KNa₄C₂N₇ (C2/m, #12) | r²SCAN | volume of the unit cell (Z = 2): 377.4 Å³ | volume per atom: 13.48 Å³